Simulation summary

CrNbN2 (P4/mmm)
functional: DFT-PBEsol
unit cell volume: 38.61 Å³
number of atoms in the cell: 4

LiRb2Sb (Cmcm)
functional: DFT (LDA)
cell volume: 576.9 Å³
number of atoms in the cell: 16
volume per atom: 36.06 Å³

Al2Si2Zn (P42/nmc)
functional: DFT-r2SCAN
unit-cell volume (40 atoms): 789.6 Å³

CdGeMg2S4 (Cm)
functional: vdW-DF-C09
remark: doubtful
cell volume V (16 atoms): 301.7 Å³

As2Be5MgSe3 (Imm2)
functional: r2SCAN+rVV10
unit cell volume: 382.8 Å³
number of formula units Z: 2
volume per atom: 17.40 Å³

CsCu2Cl3 (Cmcm)
functional: DFT-r2SCAN
unit-cell volume: 619.0 Å³
number of formula units Z: 4
volume per atom: 25.79 Å³

AgSb3 (Pm-3m)
functional: DFT-PBE
conventional cell volume (Z = 1): 102.2 Å³
volume per atom: 25.55 Å³

Ga2S2Se2Zr (R3m)
functional: DFT-r2SCAN
conventional cell volume (hexagonal axes, 21 atoms): 521.4 Å³
volume per atom: 24.83 Å³

Ge2N4Si (P21/m)
functional: DFT-PBEsol
unit cell volume (14 atoms): 166.0 Å³

AlBP2 (P-4m2)
functional: PET-OMAD-S (machine-learned potential)
cell volume: 62.70 Å³
number of formula units Z: 1

AsF3O4Sn3 (R3)
functional: DFT-r2SCAN
unit cell volume (hexagonal axes): 599.8 Å³
number of atoms in the cell: 33

AgHgO2 (P-1)
functional: DFT-r2SCAN
volume of the unit cell: 121.4 Å³
number of atoms in the cell: 8

RbYCdN2 (P-4m2)
functional: DFT (LDA)
cell volume: 110.7 Å³
number of formula units Z: 1

Hf3O8Zr (I-42m)
functional: PET-MAD-S 1.6 (machine-learned potential)
unit cell volume: 267.9 Å³
number of formula units Z: 2
volume per atom: 11.16 Å³

SSe4Zn5 (Imm2)
functional: r2SCAN+rVV10
cell volume: 435.4 Å³
number of formula units Z: 2

LaMgOScZr (Pmmm)
functional: MACE-MPA-0 (machine-learned potential)
unit cell volume: 105.7 Å³
number of atoms in the cell: 5